First-principles data

orthorhombic AgAlTeSe in I212121, #24, at a temperature of 300 K
functional: r2SCAN+rVV10
frequency below which heat is carried in 100 nm grains (50%): 36 cm-1
frequency below which heat is carried in 100 nm grains (90%): 132 cm-1

rhombohedral MnHfF6 (manganese hafnium fluoride) in R-3, #148, at a temperature of 300 K
functional: r2SCAN+U
frequency below which heat is carried in 100 nm grains (50%): 57 cm-1
frequency below which heat is carried in 100 nm grains (90%): 215 cm-1

orthorhombic YMoO3 (yttrium molybdenum oxide) in Pnma, #62, at a temperature of 300 K
functional: r2SCAN+U
frequency below which heat is carried in 100 nm grains (50%): 123 cm-1
frequency below which heat is carried in 100 nm grains (90%): 501 cm-1

monoclinic ErAgW2O8 (erbium silver tungsten oxide) in C2/m, #12, at a temperature of 300 K
functional: r2SCAN meta-GGA
frequency below which heat is carried in 100 nm grains (50%): 75 cm-1
frequency below which heat is carried in 100 nm grains (90%): 418 cm-1

CuMnTeO6 in P42nm, at 300 K
functional: r2SCAN+U
frequency below which heat is carried in 100 nm grains (50%): 117 cm-1
frequency below which heat is carried in 100 nm grains (90%): 251 cm-1

monoclinic Na3GaB4O9 in P21/m, #11, at a temperature of 600 K
functional: r2SCAN meta-GGA
frequency below which heat is carried in 100 nm grains (50%): 63 cm-1
frequency below which heat is carried in 100 nm grains (90%): 215 cm-1

orthorhombic Ca2MgSbAs in Cmc21, #36, at a temperature of 600 K
functional: r2SCAN+rVV10
frequency below which heat is carried in 100 nm grains (50%): 56 cm-1
frequency below which heat is carried in 100 nm grains (90%): 126 cm-1

triclinic LiMnO(AsO4) in P-1, #2, at a temperature of 300 K
functional: r2SCAN+U
frequency below which heat is carried in 100 nm grains (50%): 102 cm-1
frequency below which heat is carried in 100 nm grains (90%): 351 cm-1

rhombohedral Ho6WO12 (holmium tungsten oxide) in R-3, #148, at a temperature of 600 K
functional: r2SCAN meta-GGA
frequency below which heat is carried in 100 nm grains (50%): 58 cm-1
frequency below which heat is carried in 100 nm grains (90%): 296 cm-1

ThAgPO in P4/nmm, at 300 K
functional: r2SCAN meta-GGA
remark: These force constants put the top of the spectrum at 499 cm⁻¹, where frozen waves give 563, so the fit is doubtful
frequency below which heat is carried in 100 nm grains (50%): 88 cm-1
frequency below which heat is carried in 100 nm grains (90%): 341 cm-1

hexagonal Ce3AgSiS7 in P63, #173, at a temperature of 600 K
functional: r2SCAN meta-GGA
frequency below which heat is carried in 100 nm grains (50%): 44 cm-1
frequency below which heat is carried in 100 nm grains (90%): 96 cm-1

tetragonal Ba4Zr3O10 (barium zirconium oxide) in I4/mmm, #139, at a temperature of 300 K
functional: r2SCAN meta-GGA
frequency below which heat is carried in 100 nm grains (50%): 136 cm-1
frequency below which heat is carried in 100 nm grains (90%): 309 cm-1